Simulation summary

compound, space group, theory, result
rhombohedral MgGa2Se2S2, "R-3m, rhombohedral", r2SCAN+rVV10, energy above hull 0.0 meV/atom; cohesive energy 3.82 eV/atom; density 4.07 g/cm³
orthorhombic FeCm2SbO7, "Imma, orthorhombic", r2SCAN+U, energy above hull 1 meV/atom; density 9.18 g/cm³; net moment 0.00 μB per formula unit; formation energy with spin-orbit coupling -2.625 eV/atom